With HSE06, we obtain for Fe2ScSnO6 (space group P1) a clamped-ion dielectric permittivity ε(∞) of 4.59, an index of refraction of 2.14, a birefringence Δn of 0.067, an electronic zero-frequency reflectivity R(0) of 0.132 and an α_el of 14.7 Å³ per formula unit.

With r2SCAN+U and HSE06, we obtain for Zn2VO4 (space group Imma) a clamped-ion dielectric permittivity ε(∞) of 4.68, an ionic part of the relative permittivity of 14.5, an index of refraction of 2.16, a birefringence Δn of 0.221, an electronic zero-frequency reflectivity R(0) of 0.135 and an α_el of 9.72 Å³ per formula unit.

Calculations on Mn1 S4 Sn1 (space group P2/m, #10) with r2SCAN+rVV10 and PBEsol+U yield a clamped-ion dielectric permittivity ε(∞) of 14.0, an ionic part of the relative permittivity of 7.05, an index of refraction of 3.75, a birefringence Δn of 1.107, an electronic zero-frequency reflectivity R(0) of 0.335 and an α_el of 24.1 Å³ per formula unit.

Calculations on As4 Mn1 S7 (space group C2/m, #12) with r2SCAN+rVV10 and PBEsol+U (remark: has imaginary modes) yield a clamped-ion dielectric permittivity ε(∞) of 18.1, an index of refraction of 4.26, a birefringence Δn of 2.108, an electronic zero-frequency reflectivity R(0) of 0.384, an α_el of 50.8 Å³ per formula unit and an ω_LO,max of 368 cm^-1.

With r2SCAN, we obtain for RbC2N7O6 (space group P-1) a clamped-ion dielectric permittivity ε(∞) of 2.45, an ionic part of the relative permittivity of 1.48, an index of refraction of 1.56, a birefringence Δn of 0.101, an electronic zero-frequency reflectivity R(0) of 0.048 and an α_el of 16.9 Å³ per formula unit.

Calculations on Fe2 Li1 N3 Sr2 (space group C2/c, #15) with HSE06 yield a clamped-ion dielectric permittivity ε(∞) of 6.71, an index of refraction of 2.59, a birefringence Δn of 0.464, an electronic zero-frequency reflectivity R(0) of 0.196 and an α_el of 19.1 Å³ per formula unit.

With HSE06, we obtain for Gd2 Ni2 O5 (space group P4/mmm, #123) a clamped-ion dielectric permittivity ε(∞) of 5.55, an index of refraction of 2.36, a birefringence Δn of 0.104, an electronic zero-frequency reflectivity R(0) of 0.163 and an α_el of 14.9 Å³ per formula unit.

Calculations on Ba1 Bi2 Ca2 (space group P-3m1, #164) with HSE06 yield a clamped-ion dielectric permittivity ε(∞) of 7.81, an index of refraction of 2.79, a birefringence Δn of 0.078, an electronic zero-frequency reflectivity R(0) of 0.224 and an α_el of 33.2 Å³ per formula unit.

Calculations on Ba1 F6 V1 (space group P-1, #2) with HSE06 yield a clamped-ion dielectric permittivity ε(∞) of 2.51, an index of refraction of 1.58, a birefringence Δn of 0.044, an electronic zero-frequency reflectivity R(0) of 0.051 and an α_el of 8.87 Å³ per formula unit.

Calculations on B2 Ba2 O5 (space group P21/c, #14) with HSE06 yield a clamped-ion dielectric permittivity ε(∞) of 2.75, an index of refraction of 1.66, a birefringence Δn of 0.085, an electronic zero-frequency reflectivity R(0) of 0.061 and an α_el of 12.6 Å³ per formula unit.

Calculations on alpha-FeP4 (space group P21/c, #14) with r2SCAN yield a clamped-ion dielectric permittivity ε(∞) of 16.3, an ionic part of the relative permittivity of 3.93, an index of refraction of 4.03, a birefringence Δn of 0.069, an electronic zero-frequency reflectivity R(0) of 0.363 and an α_el of 14.3 Å³ per formula unit.

With HSE06, we obtain for B2 Ba1 C2 (space group I4/mcm, #140) a clamped-ion dielectric permittivity ε(∞) of 11.1, an index of refraction of 3.32, a birefringence Δn of 1.017, an electronic zero-frequency reflectivity R(0) of 0.289 and an α_el of 12.2 Å³ per formula unit.

With r2SCAN, we obtain for Be1 F3 Rb1 (space group P212121, #19) a clamped-ion dielectric permittivity ε(∞) of 1.85, an index of refraction of 1.36, a birefringence Δn of 0.005, an electronic zero-frequency reflectivity R(0) of 0.023, an α_el of 4.25 Å³ per formula unit and an ω_LO,max of 1016 cm^-1. In the lab, Be1 F3 Rb1 (phase not stated) shows a refractive index of 1.338 (at 589 nm).

Calculations on Mn1 S3 Zr1 (space group P21/m, #11) with r2SCAN and PBEsol+U yield a clamped-ion dielectric permittivity ε(∞) of 11.3, an ionic part of the relative permittivity of 9.07, an index of refraction of 3.36, a birefringence Δn of 0.363, an electronic zero-frequency reflectivity R(0) of 0.293 and an α_el of 17.4 Å³ per formula unit.

With r2SCAN+U and HSE06, we obtain for Fe1 Na1 O6 Se2 (space group Pnma, #62) (remark: has imaginary modes) a clamped-ion dielectric permittivity ε(∞) of 3.62, an index of refraction of 1.90, a birefringence Δn of 0.144, an electronic zero-frequency reflectivity R(0) of 0.097, an α_el of 14.9 Å³ per formula unit and an ω_LO,max of 872 cm^-1.

Calculations on F3 O1 Rb1 V1 (space group Pbam, #55) with HSE06 yield a clamped-ion dielectric permittivity ε(∞) of 2.28, an index of refraction of 1.51, a birefringence Δn of 0.070, an electronic zero-frequency reflectivity R(0) of 0.041 and an α_el of 6.92 Å³ per formula unit.